Simulation summary

At the r2SCAN level, BaCu<sub>6</sub>Te<sub>6</sub>Se (space group P2) shows an energy of formation of -0.38 eV/atom. At the MACE-MPA-0 (machine-learned potential) level, RuIrGe<sub>2</sub> (space group P4/mmm) shows an energy of formation of -0.11 eV/atom. According to r2SCAN+rVV10, C<sub>5</sub>H<sub>6</sub>O<sub>4</sub> (space group P-1) has an energy of formation of -0.61 eV/atom. According to r2SCAN, Y<sub>4</sub>PdIn (space group F-43m) has an energy of formation of -0.57 eV/atom. According to r2SCAN, NbMo<sub>2</sub>In<sub>9</sub> (space group Fmmm) has an energy of formation of 0.14 eV/atom. At the BEEF-vdW, with its ensemble's spread level, YNiAl2 (space group Cmcm) shows an energy of formation of -0.65 eV/atom. At the r2SCAN-L level, Y<sub>5</sub>AlSb<sub>6</sub> (space group R3) (remark: doubtful: it includes the strain energy of another functional's geometry) shows an energy of formation of -0.86 eV/atom. According to r2SCAN+D3(BJ), Ba2SH2 (space group P-3m1) has an energy of formation of -1.38 eV/atom.